Calculated properties

DFT-r2SCAN predicts that Ag3BiO4 in No. 218 has a bulk modulus of 115 GPa. DFT-r2SCAN gives ordered Ta0.75Nb0.25N in No. 189 a bulk modulus of 324 GPa.